Compound, Space group, Theory, Result
orthorhombic Cs1 Mn1 S3 U1, Cmcm, r2SCAN+rVV10, volume of the unit cell (24 atoms) 656.4 Å³
orthorhombic Br4 K1 Sc1, Cmmm, PBE, volume of the unit cell 442.4 Å³; number of atoms in the cell 12
Sr3SbAs, Pnma, r2SCAN+rVV10, volume of the unit cell (20 atoms) 748.4 Å³
monoclinic Ag1 F2, P2₁/c, PBEsol, volume of the unit cell (6 atoms) 89.73 Å³; volume per atom 14.95 Å³
orthorhombic Hg5 Se3 Te2, Imm2, BEEF-vdW, volume of the unit cell (20 atoms) 687.4 Å³
trigonal Ca3 Cu4 Sr1, P3m1, PET-OMat-S (machine-learned potential), volume of the unit cell 221.8 Å³; number of formula units Z 1; volume per atom 27.73 Å³
monoclinic Hf3 Ir6 Sc4 Ti1, Cm, PET-MAD-S 1.6 (machine-learned potential), volume of the unit cell (28 atoms) 522.1 Å³
TaNb3N4, Cmmm, PBE, volume of the unit cell 172.7 Å³; number of formula units Z 2
monoclinic F1 Nb1, C2/m, r2SCAN, volume of the unit cell (Z = 4) 114.5 Å³
orthorhombic Cd1 H7 Re1 Sr1, Imm2, r2SCAN, volume of the unit cell 223.8 Å³; number of atoms in the cell 20
Zn2SiSe4, I-42m, HSE06, volume of the unit cell (Z = 2) 341.0 Å³
monoclinic C1 O5 Y2, Cm, r2SCAN, volume of the unit cell (Z = 2) 192.8 Å³
zincblende SiGe, -, GFN1-xTB (tight binding), volume of the unit cell 185.1 Å³; number of atoms in the cell 8
tetragonal Mg1 Rh3 Zr2, P4/mmm, r2SCAN, volume of the unit cell (6 atoms) 101.5 Å³; volume per atom 16.92 Å³
trigonal Cd7 Mg1 O8, P3m1, PBEsol, volume of the unit cell 248.0 Å³; number of atoms in the cell 16
CLYC (Cs₂LiYCl₆), -, CHGNet 0.3.0 (machine-learned potential), volume of the unit cell (Z = 4) 1195 Å³
cubic Ag2 Au1 Sc1, Fm3̄m, PBEsol, volume of the unit cell (Z = 4) 279.9 Å³
tetragonal Ag1 Cu2 Pd3, P4/mmm, r2SCAN, volume of the unit cell 85.02 Å³; number of atoms in the cell 6; volume per atom 14.17 Å³
cubic Cl6 Cs1 Ir1 Na1 Rb1, F4̄3m, r2SCAN, volume of the unit cell 1071 Å³; number of formula units Z 4
tetragonal Pb2 S1 Sn1 Te2, I4/mmm, SevenNet-0 (machine-learned potential), volume of the unit cell 387.2 Å³; number of formula units Z 2
triclinic Br10 Pt1 Tb6, P1̄, r2SCAN+rVV10, volume of the unit cell (17 atoms) 529.7 Å³; volume per atom 31.16 Å³
Ti4CuP, P4/mcc, r2SCAN, volume of the unit cell 179.3 Å³; number of formula units Z 2
tetragonal As1 P1 Y2, P4/mmm, MS-B86bl, volume of the unit cell 95.91 Å³; number of atoms in the cell 4
orthorhombic Hf2 Mo1 O8 Ti1, C222, optPBE-vdW, volume of the unit cell (Z = 2) 318.7 Å³
tetragonal Au2 Nb3, I4/mmm, r2SCAN, volume of the unit cell 175.3 Å³; number of formula units Z 2
cubic Al3 B1 P4, P4̄3m, PBEsol, volume of the unit cell 143.9 Å³; number of atoms in the cell 8
hexagonal N1 W1, P6₃/mmc, PBEsol, volume of the unit cell (Z = 2) 39.87 Å³
monoclinic Ge1 N8 Si4 Ti1, Pm, PET-MAD-S 1.6 (machine-learned potential), volume of the unit cell 157.7 Å³; number of formula units Z 1
orthorhombic Rh2 V1, Pnma, r2SCAN, volume of the unit cell 163.3 Å³; number of atoms in the cell 12
orthorhombic Cd4 S4 Te1 Zn1, Imm2, r2SCAN, volume of the unit cell 516.9 Å³; number of formula units Z 2
Al5P3Sb2, R3m, r2SCAN, volume of the unit cell (hexagonal axes) 716.0 Å³; number of atoms in the cell 30
tetragonal Au2 Hf6 Os5, I4/mmm, r2SCAN, volume of the unit cell (Z = 2) 451.4 Å³